DFT results

r²SCAN gives orthorhombic YAuAl₂ (Cmcm, No. 63) a volume of 19 Å³ per atom.

r²SCAN predicts that tetragonal LiAgB₂S₄ (I4̄, No. 82) has a volume of 15 Å³ per atom.

HSE gives tetragonal Al₄GaNAs₄ (I4̄, No. 82) a volume of 20 Å³ per atom.

r²SCAN gives tetragonal Pt₂AuO₆ (P4₂/mnm, No. 136) a volume of 11 Å³ per atom.